Simulation summary

Task: estimate the r2SCAN result for barium zincate [No. 62].
Answer: G-modulus 32.8 GPa, modulus of elasticity 86.5 GPa, Poisson's ratio σ 0.32, density 5.97 g/cm³, bulk modulus (K) 78.1 GPa and AU 0.18

Q: What does r2SCAN give for ThMnAlGe [Cmcm]?
A: The G-modulus is 59 GPa and the modulus of elasticity is 145 GPa.